Calculated properties

When Cs3Nb2BiO9 in P-3m1 is calculated with HSE06, the volume is 14.3 Å³ per atom. We ran HSE06 on SrCaMgP2 in Cmc21 and found that its calculated band gap is 1.82 eV. When CrFeAl4 in P4/mmm is calculated with r2SCAN, the mean Bader charge (Cr) is -0.90 e, the mean Bader charge (Fe) is -2.52 e and the mean Bader charge (Al) is 0.85 e. We ran r2SCAN on F(i)–P(Si) in zinc-blende Si0.5Ge0.5 (ordered alloy) (remark: P_Si(+1) can rearrange into a lower defect; F_i can rearrange into a lower defect) and found that its binding energy (positive if they attract) (P_Si(+1) + F_i(-1) → P_Si–F_i(0)) is 0.33 eV. We ran r2SCAN on MoRu6Ga5 in Immm and found that its states at the Fermi level is 0.30 per eV per atom. We ran r2SCAN on Nb3Mo5 in Im-3m and found that its mean Bader charge (Nb) is 0.61 e and its mean Bader charge (Mo) is -0.37 e. We ran PET-OMAD-S (machine-learned potential) on GeSi3C3Sn in R3m and found that its lowest optical phonon at the zone centre (negative if imaginary) is 87.89 cm⁻¹. When Rb2NiRh3F12 in R-3m is calculated with r2SCAN+U, the states at the Fermi level is 0.27 per eV per atom. We ran HSE06 on BiNiSe in Pmn21 and found that its sizes of the largest moments within atomic spheres (Ni) is 1.04 μB. We ran r2SCAN on MgAu2Sn in Pm and found that its states at Fermi level with spin-orbit coupling is 0.33 per eV per atom. When Rh4PdPt8 in C2/m is calculated with r2SCAN, the nearest neighbours (Rh–Pt) is 2.72 Å, the nearest neighbours (Pt–Pt) is 2.75 Å and the nearest neighbours (Pd–Pt) is 2.76 Å. When Au2AgSb in Pmc21 is calculated with r2SCAN, the states at Fermi level with spin-orbit coupling is 0.33 per eV per atom.